Task: estimate the DFT-r2SCAN result for ilmenite-type CuVO3 (R-3).
Answer: mean Bader charge (Cu) 1.05 e, mean Bader charge (V) 2.22 e and mean Bader charge (O) -1.09 e

Task: estimate the DFT-r2SCAN result for MgCrB4 (P6/mmm).
Answer: unscreened plasma energy of free electrons 3.34 eV, sunlight absorbed by an opaque piece 51 %, daylight through a 10 nm film 32 % and mean interband ε2 from 800 to 2500 nm 18

Q: What does DFT (LDA) give for B2S3 (Cmc2_1) (uniaxially strained by +0.5% along [100])?
A: The energy relative to the unstrained cell is 0.166 meV/atom and the uniaxial stress, positive in tension is 0.881 GPa.

Task: estimate the DFT-r2SCAN result for Ti2VC3 (P-3m1).
Answer: bulk modulus 283 GPa

Q: What does r2SCAN+rVV10 give for single-layer BiOI contacted by Sb (0001)?
A: The unrelaxed work of separation is 0.212 J/m², the spacing is 3.639 Å, the work function of the contact is 4.305 eV and the change of vacuum level on adding the sheet is 0.197 eV.

Task: estimate the DFT-r2SCAN result for Ca8Al2Sn (Immm).
Answer: mean Bader charge (Ca) 1.16 e, mean Bader charge (Al) -3.20 e and mean Bader charge (Sn) -2.86 e

Q: What does DFT-HSE06 give for the barium strontium palladium germanide BaSrPd2Ge6 (Amm2)?
A: The volume is 21.1 Å³ per atom.

Task: estimate the DFT-HSE06 result for Tl2AsF5 (Cmcm).
Answer: calculated least direct gap 4.71 eV, calculated band gap with spin-orbit coupling 4.50 eV and calculated least direct gap with spin-orbit coupling 4.50 eV

Q: What does r2SCAN shifted to the HSE06 gap give for K6AuH2F3 (C2/m)?
A: The refractive index at 589 nm (at 36° from c) is 1.71, the refractive index at 589 nm (at 50° from a) is 1.75 and the refractive index at 589 nm (along b) is 1.84.

Q: What does DFT-PBEsol give for the (1 1 0) facet of barium tin telluride BaSn2Te3 (Pmc2_1) (thickness t = 12.3 Å)?
A: The surface ionization energy is 4.67 eV.

Task: estimate the DFT-r2SCAN result for Sc4CuAu2Zn (R-3m).
Answer: reflectance (450 nm) 35 %, reflectance (550 nm) 33 %, reflectance (633 nm) 41 % and reflectance (650 nm) 43 %

Task: estimate the r2SCAN+rVV10 result for the copper palladium bromide CuPdBr4 (C2/m).
Answer: net moment 0.00 μB per atom